| crystal | symmetry | method | remark | result |
|---|---|---|---|---|
| Cd₄SiS₆ | Cc | r2SCAN | - | elastic constant (C46) 0.1 GPa |
| Rb₂Ca₂Si₃O₉ | Pc | r2SCAN | - | elastic constant (C44) 33.0 GPa; elastic constant (C55) 30.2 GPa; elastic constant (C66) 29.5 GPa; elastic constant (C15) 0.2 GPa; elastic constant (C25) -8.2 GPa; elastic constant (C35) -6.0 GPa |
| Ba₂In₃Ge₂ | C2/m | r2SCAN | - | elastic constant (C46) 2.7 GPa |
| K₂Au₂P₂Se₆ | C2/m | r2SCAN+rVV10 | - | elastic constant (C11) 36.4 GPa; elastic constant (C12) 15.9 GPa; elastic constant (C13) 12.9 GPa; elastic constant (C22) 47.0 GPa; elastic constant (C23) 6.3 GPa; elastic constant (C33) 81.1 GPa |
| Mg₈Rh₂Ga | C2/m | r2SCAN | - | elastic constant (C46) 6.9 GPa |
| Sr₂Mg₃Pd₂ | C2/m | r2SCAN | - | elastic constant (C46) -0.1 GPa |
| BaCa₂MgAg₄ | R3̄m | r2SCAN | - | elastic constant (C11) 42.1 GPa; elastic constant (C12) 34.5 GPa; elastic constant (C13) 17.0 GPa; elastic constant (C33) 33.6 GPa; elastic constant (C44) 11.6 GPa; elastic constant (C14) 2.2 GPa |
| SrPd₆Al₄ | P6̄m2 | r2SCAN | - | elastic constant (C11) 189 GPa; elastic constant (C12) 95.6 GPa; elastic constant (C13) 100 GPa; elastic constant (C33) 176 GPa; elastic constant (C44) 62.2 GPa |
| BaY₄Zn₅ | P4/mmm | r2SCAN | - | elastic constant (C11) 82.7 GPa; elastic constant (C12) 36.3 GPa; elastic constant (C13) 39.7 GPa; elastic constant (C33) 84.6 GPa; elastic constant (C44) 34.9 GPa; elastic constant (C66) 43.3 GPa |
| ScInSe2 | R3m | r2SCAN+rVV10 | - | elastic constant (C11) 81.2 GPa; elastic constant (C12) 27.2 GPa; elastic constant (C13) 26.8 GPa; elastic constant (C33) 99.5 GPa; elastic constant (C44) 22.1 GPa; elastic constant (C14) -1.8 GPa |
| Ni₅AuZn₄ | P4/mmm | r2SCAN | elastically unstable | elastic constant (C11) 164 GPa; elastic constant (C12) 181 GPa; elastic constant (C13) 174 GPa; elastic constant (C33) 180 GPa; elastic constant (C44) 114 GPa; elastic constant (C66) 115 GPa |
| La₆Al₂SiS₁₄ | P3 | r2SCAN | - | elastic constant (C15) 2.3 GPa |
| BaIn₃Sn₂ | C2/m | r2SCAN | - | elastic constant (C11) 63.8 GPa; elastic constant (C12) 20.1 GPa; elastic constant (C13) 16.9 GPa; elastic constant (C22) 63.1 GPa; elastic constant (C23) 34.2 GPa; elastic constant (C33) 60.5 GPa |
| Sc₅Si₂S₂ | Cmce | r2SCAN | - | elastic constant (C11) 194 GPa; elastic constant (C12) 49.8 GPa; elastic constant (C13) 58.0 GPa; elastic constant (C22) 190 GPa; elastic constant (C23) 26.9 GPa; elastic constant (C33) 194 GPa |
| CsSrNbS₄ | P2₁/m | r2SCAN+rVV10 | elastically unstable | elastic constant (C11) 38.7 GPa; elastic constant (C12) 9.7 GPa; elastic constant (C13) 13.9 GPa; elastic constant (C22) 39.2 GPa; elastic constant (C23) 9.0 GPa; elastic constant (C33) 37.5 GPa |
| MnTaO₄ | C2/m | r2SCAN+U | - | elastic constant (C46) 2.9 GPa |
| MgZr₃O | Cmcm | r2SCAN | - | elastic constant (C44) 61.4 GPa; elastic constant (C55) 66.2 GPa; elastic constant (C66) 79.3 GPa |
| monoclinic RhBi₂ | - | r2SCAN | - | elastic constant (C44) 40.4 GPa; elastic constant (C55) 36.6 GPa; elastic constant (C66) 61.0 GPa; elastic constant (C15) 6.7 GPa; elastic constant (C25) -13.4 GPa; elastic constant (C35) -19.2 GPa |
| Cs₃LaY₂S₆ | C2/m | r2SCAN+rVV10 | - | elastic constant (C46) 9.9 GPa |
| Sc₅Co₄Cu | P4/mmm | r2SCAN | - | elastic constant (C11) 182 GPa; elastic constant (C12) 51.9 GPa; elastic constant (C13) 62.0 GPa; elastic constant (C33) 170 GPa; elastic constant (C44) 56.3 GPa; elastic constant (C66) 57.5 GPa |
| LaAgIn | P-62m | r2SCAN | - | elastic constant (C11) 95.0 GPa; elastic constant (C12) 38.3 GPa; elastic constant (C13) 55.5 GPa; elastic constant (C33) 94.9 GPa; elastic constant (C44) 36.5 GPa |
| Zr₂Rh₂Al | Immm | r2SCAN | - | elastic constant (C11) 217 GPa; elastic constant (C12) 110 GPa; elastic constant (C13) 162 GPa; elastic constant (C22) 321 GPa; elastic constant (C23) 83.1 GPa; elastic constant (C33) 217 GPa |
| BaAu₆Sn₄ | P6̄ | r2SCAN | elastically unstable | elastic constant (C11) 63.7 GPa; elastic constant (C12) 69.3 GPa; elastic constant (C13) 36.4 GPa; elastic constant (C33) 70.0 GPa; elastic constant (C44) 13.8 GPa |
| CoFeP₄O₁₂ | C2/c | r2SCAN+U | - | elastic constant (C11) 82.7 GPa; elastic constant (C12) 40.2 GPa; elastic constant (C13) 41.7 GPa; elastic constant (C22) 142 GPa; elastic constant (C23) 65.7 GPa; elastic constant (C33) 102 GPa |